Calculated properties

DFT-PBEsol gives AgCl2Cu (space group P3m1) a unit cell volume of 84.86 Å³ and a number of formula units Z of 1.

DFT (LDA) predicts that Hg4MgSeTe4 (space group I-4) has a unit cell volume of 650.4 Å³, a number of formula units Z of 2 and a volume per atom of 32.52 Å³.

DFT-PBE gives cubic Laves phase Ir2Lu a cell volume of 424.3 Å³ and a number of formula units Z of 8.

PBE+D3 gives B1 CdS a unit cell volume of 162.9 Å³ and a number of atoms in the cell of 8.

SevenNet-l3i5 (machine-learned potential) gives CoCu6Al (space group R-3m) a conventional cell volume (hexagonal axes, 24 atoms) of 289.9 Å³.

PET-MAD-S 1.6 (machine-learned potential) gives Cs2WO2F4 (space group C2/m) a volume of the conventional unit cell (Z = 2) of 341.7 Å³.

MACE-MPA-0 (machine-learned potential) predicts that Br3ClCuRb2 (space group Amm2) (remark: not the ground state) has a unit cell volume (14 atoms) of 549.4 Å³ and a volume per atom of 39.24 Å³.

DFT-PBE gives Ag2Cu2O3 (space group I4_1/amd) a unit-cell volume (Z = 4) of 385.3 Å³ and a volume per atom of 13.76 Å³.

rev-vdW-DF2 gives Hf2Se6Sn (space group C2/m) a unit cell volume of 471.9 Å³, a number of atoms in the cell of 18 and a volume per atom of 26.22 Å³.

DFT-r2SCAN predicts that Ag2CdS2SiTe2 (space group Fmm2) has a volume of the unit cell (Z = 4) of 854.3 Å³ and a volume per atom of 26.70 Å³.

DFT-r2SCAN predicts that STi3 (space group I-4) has a unit cell volume (Z = 8) of 481.9 Å³ and a volume per atom of 15.06 Å³.

DFT-PBEsol gives Co2PbSn3 (space group Pn-3m) a unit-cell volume of 237.3 Å³ and a number of atoms in the cell of 12.

RPBE gives Os2MgZn4Ga (space group R-3m) a unit cell volume (hexagonal axes) of 361.9 Å³ and a number of formula units Z of 3.

DFT-PBEsol gives FeGe4Mn4Ni3 (space group Imm2) a cell volume (Z = 2) of 285.8 Å³.

DFT-PBE predicts that BaMnSbF (space group P4/nmm) has a unit-cell volume (Z = 2) of 195.7 Å³ and a volume per atom of 24.46 Å³.

optB86b-vdW predicts that O3S (space group P2_1/c) has a volume of the unit cell (16 atoms) of 207.4 Å³ and a volume per atom of 12.96 Å³.

DFT-PBEsol predicts that ordered Pd2Ge0.5Si0.5 (space group P-6m2) has a conventional cell volume (6 atoms) of 85.37 Å³ and a volume per atom of 14.23 Å³.

DFT-PBEsol predicts that ScGe2GaSeS4 (space group Cm) has a cell volume of 364.0 Å³ and a number of atoms in the cell of 18.

PET-OMat-S (machine-learned potential) predicts that Cd3MgTe6Zn2 (space group Cm) has a unit cell volume of 808.8 Å³ and a number of atoms in the cell of 24.

DFT-r2SCAN gives O4ScTa (space group P-1) a volume of the conventional unit cell (Z = 2) of 131.8 Å³.

rSCAN predicts that HfTiO4 (space group Pmmm) has a unit cell volume of 137.2 Å³ and a number of atoms in the cell of 12.

DFT-r2SCAN gives CdHf4Rh (space group P4/mmm) a unit cell volume of 120.9 Å³, a number of atoms in the cell of 6 and a volume per atom of 20.16 Å³.

PBE+D3(BJ) gives 2H-SnS2 (space group P-3m1) a cell volume V of 67.50 Å³ and a number of formula units Z of 1.

DFT-r2SCAN gives NaO8S2Tl (space group C2/m) a volume of the conventional unit cell (24 atoms) of 324.5 Å³.